Computed values

Task: estimate the PET-OMat-S (machine-learned potential) result for tetragonal V$_{5}$IrSi$_{2}$ [P-4m2, no. 115].
Answer: volume of the conventional unit cell (8 atoms) 104.4 Å³ and volume per atom 13.05 Å³

Q: What does PBEsol give for α-MoSi$_{2}$?
A: The volume of the conventional unit cell (6 atoms) is 79.72 Å³.

Q: What does r2SCAN give for rhombohedral Dy$_{4}$Ir$_{7}$Sn$_{6}$ [R-3m, no. 166]?
A: The volume of the conventional unit cell (hexagonal axes, Z = 3) is 1050 Å³.

Q: What does HSEsol give for cubic Cs$_{2}$LiTlF$_{6}$ [Fm-3m, no. 225]?
A: The volume of the conventional unit cell is 656.4 Å³ and the number of atoms in the cell is 40.

Q: What does MACE-MPA-0 (machine-learned potential) give for rhombohedral LaAlAs$_{2}$O$_{6}$ [R-3, no. 148]?
A: The volume of the conventional unit cell (hexagonal axes, 30 atoms) is 389.7 Å³.

Task: estimate the r2SCAN result for Hf3TiS8 [R-3m].
Answer: volume of the conventional unit cell (hexagonal axes, 36 atoms) 797.9 Å³

Task: estimate the r2SCAN+rVV10 result for hexagonal YBeGe [P6$_{3}$/mmc, no. 194].
Answer: volume of the conventional unit cell (6 atoms) 107.0 Å³ and volume per atom 17.84 Å³

Q: What does r2SCAN+D3(BJ) give for Mo4S7Se [Cm]?
A: The volume of the conventional unit cell (24 atoms) is 437.3 Å³ and the volume per atom is 18.22 Å³.

Task: estimate the PET-OMAD-S (machine-learned potential) result for tetragonal TaPt$_{2}$ [I4/mmm, no. 139].
Answer: volume of the conventional unit cell (6 atoms) 95.42 Å³ and volume per atom 15.90 Å³

Q: What does r2SCAN+rVV10 give for orthorhombic Sc$_{7}$Co$_{2}$S$_{2}$ [Imm2, no. 44]?
A: The volume of the conventional unit cell is 401.4 Å³ and the number of atoms in the cell is 22.

Q: What does PBEsol give for rhombohedral MgCdSn$_{2}$O$_{6}$ [R3, no. 146]?
A: The volume of the conventional unit cell (hexagonal axes) is 364.0 Å³ and the number of formula units Z is 3.

Q: What does PET-MAD-S 1.6 (machine-learned potential) give for TiNbAl2 [P3m1]?
A: The volume of the conventional unit cell (12 atoms) is 203.0 Å³.

Q: What does LDA give for rhombohedral Ba$_{2}$BN$_{2}$I [R-3m, no. 166]?
A: The volume of the conventional unit cell (hexagonal axes) is 458.7 Å³, the number of atoms in the cell is 18 and the volume per atom is 25.48 Å³.

Task: estimate the r2SCAN+rVV10 result for BaSnS2 [P21/c].
Answer: volume of the conventional unit cell 460.8 Å³ and number of formula units Z 4

Task: estimate the AM05 result for hexagonal MnGa$_{2}$Al$_{6}$ [P-62m, no. 189].
Answer: volume of the conventional unit cell 138.2 Å³ and number of formula units Z 1

Q: What does PET-MAD-S 1.6 (machine-learned potential) give for rhombohedral PbHgSeTe [R3m, no. 160]?
A: The volume of the conventional unit cell (hexagonal axes) is 349.5 Å³ and the number of formula units Z is 3.

Task: estimate the r2SCAN result for VMoFe [I4mm].
Answer: volume of the conventional unit cell 81.96 Å³, number of formula units Z 2 and volume per atom 13.66 Å³

Q: What does HSE06+D3 give for calomel (HgCl)?
A: The volume of the conventional unit cell (8 atoms) is 230.7 Å³.

Task: estimate the r2SCAN+rVV10 result for ScGaN2 [R-3m].
Answer: volume of the conventional unit cell (hexagonal axes) 124.4 Å³ and number of formula units Z 3

Q: What does r2SCAN+D3(BJ) give for triclinic KOsOCl$_{4}$ [P-1, no. 2]?
A: The volume of the conventional unit cell (7 atoms) is 154.1 Å³.

Q: What does PET-MAD-S 1.6 (machine-learned potential) give for GeSn5C2 [Pmm2]?
A: The volume of the conventional unit cell (8 atoms) is 190.7 Å³.

Q: What does RPBE give for zinc-blende HgSe [F-43m]?
A: The volume of the conventional unit cell (Z = 4) is 256.9 Å³.

Task: estimate the PBEsol result for ScInAlGaO6 [R3].
Answer: volume of the conventional unit cell (hexagonal axes, Z = 3) 313.1 Å³ and volume per atom 10.44 Å³

Q: What does r2SCAN give for orthorhombic LiSr$_{2}$Cu$_{2}$ [Cmmm, no. 65]?
A: The volume of the conventional unit cell is 281.9 Å³, the number of atoms in the cell is 10 and the volume per atom is 28.19 Å³.

Q: What does r2SCAN give for tetragonal Fe$_{2}$Si$_{3}$ [P-4c2, no. 116]?
A: The volume of the conventional unit cell is 234.2 Å³ and the number of formula units Z is 4.

Q: What does BEEF-vdW give for BaPdBi2O6 [R3]?
A: The volume of the conventional unit cell (hexagonal axes) is 515.4 Å³ and the number of formula units Z is 3.

Q: What does PBEsol+D3(BJ) give for cubic BP?
A: The volume of the conventional unit cell is 90.68 Å³, the number of formula units Z is 4 and the volume per atom is 11.34 Å³.

Q: What does PBEsol give for K2AgNiBr6 [R-3]?
A: The volume of the conventional unit cell (hexagonal axes, Z = 3) is 802.3 Å³.

Q: What does LDA give for trigonal TaMoS$_{2}$Te$_{2}$ [P3m1, no. 156]?
A: The volume of the conventional unit cell (Z = 1) is 126.0 Å³ and the volume per atom is 20.99 Å³.

Task: estimate the r2SCANh result for RaSnCl6 [R-3].
Answer: volume of the conventional unit cell (hexagonal axes) 651.9 Å³ and number of formula units Z 3

Q: What does r2SCAN give for monoclinic Ni$_{4}$Au$_{2}$Si$_{7}$ [C2/m, no. 12]?
A: The volume of the conventional unit cell (26 atoms) is 358.0 Å³.

Q: What does LDA give for trigonal GeSSe [P3m1, no. 156]?
A: The volume of the conventional unit cell is 60.43 Å³ and the number of atoms in the cell is 3.